Simulation summary

## GaIn6P3As4 in R3m
PET-OMat-S (machine-learned potential) results
volume of the unit cell (hexagonal axes, 42 atoms): 1152 Å³

## AgGeF6 in P-1
GGA-PBEsol results
volume of the unit cell: 106.4 Å³
number of atoms in the cell: 8

## Sn2Ni2Cu3Ag in Pmm2
SevenNet-l3i5 (machine-learned potential) results
volume of the unit cell (8 atoms): 117.5 Å³

## chalcopyrite copper indium disulfide in I-42d
rev-vdW-DF2 results
volume of the unit cell (16 atoms): 343.5 Å³
volume per atom: 21.47 Å³